Computed values

1. CdO(111) surface (#223), film 3.6 angstroms in thickness: HSE calculated minimum direct band gap 3.083 eV; vs expt.: bulk CdO (cubic, Fm-3m): smallest direct gap 2.27 eV
2. Ag(C8H6ON4S)(PF6) (Cm): r2SCAN+rVV10 valence-band density-of-states effective mass 2.3 m0, valence band effective density of states Nv at 300 K 8.7e+19 cm⁻³, energy offset between the first and second valence bands 1.02 eV
3. W2Se3S (#62): r²SCAN K0 38 GPa
4. YS2 (#12), holes: r2SCAN+SOC max. power factor/τ (T = 300 K) 13 ×10¹⁰ W/(m K² s), max. power factor/τ (T = 600 K) 36 ×10¹⁰ W/(m K² s), max. power factor/τ (T = 900 K) 57 ×10¹⁰ W/(m K² s)
5. Ga2CrTi6 (#189): r²SCAN number of electrons in occupied 3d states per Ti atom 2.9, mean energy of the filled titanium 3d states measured from the Fermi level -1.26 eV, number of electrons in occupied 3d states per Cr atom 5.1, mean energy of the filled chromium 3d states measured from the Fermi level -2.03 eV, number of electrons in occupied 4s states per Ga atom 1.3, mean energy of the filled gallium 4s states measured from the Fermi level -6.53 eV
6. HfNTe (#59): r2SCAN+rVV10 interband part of Im ε(ω) at a photon energy of 0.5 eV 0.76, interband part of Im ε(ω) at a photon energy of 0.75 eV 0.70, interband part of Im ε(ω) at a photon energy of 1 eV 1.2, interband part of Im ε(ω) at a photon energy of 1.25 eV 1.3, interband part of Im ε(ω) at a photon energy of 1.5 eV 0.88, interband part of Im ε(ω) at a photon energy of 2 eV 0.42
7. Rh3Ti2Hf (#123): r²SCAN electric field gradient Vzz at Hf -16.0 ×10²¹ V/m², EFG asymmetry parameter η at the Hf site 0.00, Hf quadrupolar coupling constant CQ (absolute value) 1303 MHz, position of the highest-frequency peak in the hafnium NQR spectrum 279 MHz, electric field gradient Vzz at Ti 0.93 ×10²¹ V/m², EFG asymmetry parameter η at the Ti site 0.00
8. Co2IrAl3 (P4/mmm): MACE-MPA-0 (machine-learned potential) polycrystalline shear modulus in the Voigt-Reuss-Hill approximation 115.5 GPa, Hill Young's modulus EH 292.8 GPa, second-order elastic constant C11 343.8 GPa, second-order elastic constant C12 138.7 GPa, second-order elastic constant C13 151.3 GPa, second-order elastic constant C33 321.7 GPa
9. Ba2MgIn2Bi4 (C2/m): r2SCAN+rVV10 ΔHf -0.62 eV atom⁻¹
10. Ni2GdP2 (#139): r²SCAN K0 152 GPa
11. RuY3Si2 (#62): r²SCAN mean Bader atomic volume of yttrium 17.1 Å³, mean Bader atomic volume of ruthenium 25.2 Å³, mean Bader atomic volume of silicon 29.4 Å³
12. BeAl2SiN4 (I-42m): r²SCAN Raman shift of the strongest line 630 cm-1, area percentage of the strongest Raman peak 56, Raman efficiency of the strongest peak 54 ×10⁻⁹ per cm per sr, Raman efficiency (total) 96 ×10⁻⁹ per cm per sr, average electronic contribution to the dielectric constant 4.26
13. AlSBr (C2/m): r2SCAN+rVV10 energy above hull (E_hull) 15 meV/atom, crystal binding energy relative to isolated atoms 4.01 eV atom⁻¹, theoretical density 2.97 g/cm3
14. Pd3Pb deposited on c-BN(001): r²SCAN interfacial energy 4.69 J m-2
15. Rh5V (#65): r²SCAN ΔHf -0.29 eV atom⁻¹
16. WZn2MgO6 (#146): r²SCAN C11 282 GPa, C12 121 GPa, C13 91.7 GPa, C33 250 GPa, C44 69.9 GPa, C14 6.9 GPa
17. Al2Cu2TeS3 (#5), S vacancy, 4c site (0.25, 0.28, 0.74): r2SCAN with HSE06 band edges (remark: further charges may be stable) spectral width of the emission at T = 300 K (h⁺ capture, initial q = -1) 0.27 eV
18. W3MoTe2Se4S2 (P3m1): r2SCAN+rVV10 5d-projected local density of states at the Fermi level per eV per tungsten atom 0.023, 4d-projected local density of states at the Fermi level per eV per molybdenum atom 0.19, 5s-projected local density of states at the Fermi level per eV per tellurium atom 0.00, 5p-projected local density of states at the Fermi level per eV per tellurium atom 0.21, 4p-projected local density of states at the Fermi level per eV per selenium atom 0.00, 3p-projected local density of states at the Fermi level per eV per sulfur atom 0.011
19. Ge5Si2C (#35), at 12 GPa: PET-OMat-S (machine-learned potential) (remark: without LO-TO splitting) maximum zone-center phonon frequency (no LO-TO splitting) 669 cm-1
20. SnZnAg2Te3S (#8): r2SCAN+rVV10 3p-projected local density of states at the Fermi level per eV per sulfur atom 0.003
21. MnHgRb2Br6 (#12): r2SCAN+U+rVV10 electric field gradient Vzz at Rb -2.01 ×10²¹ V/m², EFG asymmetry parameter η at the Rb site 0.05, Rb quadrupolar coupling constant CQ (absolute value) 6.48 MHz, position of the highest-frequency peak in the rubidium NQR spectrum 3.24 MHz, electric field gradient Vzz at Mn 0.30 ×10²¹ V/m²
22. AuAg3Sb4Te4 (#2), P-1 ordering, 50% unlike pairs: HSE12s (remark: doubtful: it includes the strain energy of another functional's geometry) energy relative to the Cm ordering -0.844 meV/atom
23. F-43m CdS(110) on R-3m Sr2NI(10-14): r2SCAN+rVV10 with HSE06 band edges VBO (CdS relative to Sr2NI) -1.18 eV, CBO (CdS relative to Sr2NI) -1.87 eV
24. Pd2Fe2Hf3As4 (#6): r²SCAN ΔHf -0.71 eV atom⁻¹